Simulation summary

Q: What does DFT-r2SCAN give for Ruddlesden-Popper Ba2SnO4 ((001) in-plane biaxial strain of -0.8%)?
A: The E_strain is 1.368 meV per atom and the mean in-plane stress (negative in compression) is -1.696 GPa.

Task: estimate the DFT-r2SCAN result for Ti2FeGa3 (P6_3/mmc).
Answer: EFG tensor eigenvalue V_zz for Ga -7.28 ×10²¹ V/m², EFG asymmetry parameter η at the Ga site 0.17, modulus of the gallium nuclear quadrupole coupling e²Qq/h 30.1 MHz and highest pure quadrupole resonance frequency of gallium 15.1 MHz

Task: estimate the DFT-PBEsol result for L21 Fe2MnGa (Fm-3m) (remark: not the ground state).
Answer: lowest Γ-point phonon frequency excluding acoustic modes (imaginary reported as negative) 232.9 cm^-1

Q: What does DFT-r2SCAN give for AmGeF7 (P21)?
A: The number of 4p electrons per germanium atom in filled states is 0.7, the barycentre of the filled part of the Ge 4p band referenced to the valence band edge E_v is -7.32 eV, the number of 2p electrons per fluorine atom in filled states is 5.5 and the barycentre of the filled part of the F 2p band referenced to the valence band edge E_v is -4.91 eV.

Task: estimate the SOGGA result for RaIn2Br6 (R3) (remark: doubtful: it includes the strain energy of another functional's geometry).
Answer: heat of formation -1.26 eV per atom

Task: estimate the DFT-r2SCAN result for HfZnGe (I4/mmm).
Answer: number of 5d electrons per hafnium atom in filled states 3.4, barycentre of the filled part of the Hf 5d band referenced to the Fermi energy -3.03 eV, number of 3d electrons per zinc atom in filled states 9.9, barycentre of the filled part of the Zn 3d band referenced to the Fermi energy -8.25 eV, number of 4s electrons per germanium atom in filled states 1.4 and barycentre of the filled part of the Ge 4s band referenced to the Fermi energy -9.77 eV

Q: What does DFT-r2SCAN give for a self-trapped electron in Ca3Ge2As4 (P21/c) (remark: no self-trapped carrier was found)?
A: The self-trapping energy E_ST is 0.00 eV.

Task: estimate the r2SCAN+U+rVV10 result for Tl3MnCl5 (I4/mcm).
Answer: Néel temperature 5.1 K, mean-field ordering temperature 7.5 K, T_CW -7.5 K, spin wave (SW) bandwidth W_SW 0.78 meV, highest magnon speed 0.44 km s⁻¹ and slowest spin-wave velocity v_sw 0.34 km s⁻¹